First-principles data

crystal	symmetry	system	theory	remark	highest phonon wavenumber at q = 0 (without LO–TO splitting) [cm^-1]
vanadium chromium boride VCr$_3$B$_2$	Fmm2	-0.8% [001] uniaxial strain	HSE06 hybrid DFT	without LO-TO splitting	710
CrHLaO$_5$	#14	-	r2SCAN meta-GGA	without LO-TO splitting	3718
Hg3Zn2Te5	I-4m2	-2.4% uniaxial strain along [001]	GGA-PBEsol	without LO-TO splitting	177
SnSi5C6	P-4m2	-	PET-OMat-S (machine-learned potential)	without LO-TO splitting	877
TiCo2Ni	P4/mmm	-	GGA-PBEsol	without LO-TO splitting	287
Ti2VW3	P4/mmm	-	MACE-MPA-0 (machine-learned potential)	without LO-TO splitting	241
KCe(SO$_4$)$_2$·H$_2$O	P2$_1$/c	-	r2SCAN+U	without LO-TO splitting	3564
GeSiO4	I41md	+1% uniaxial strain along [110]	r2SCAN meta-GGA	without LO-TO splitting	908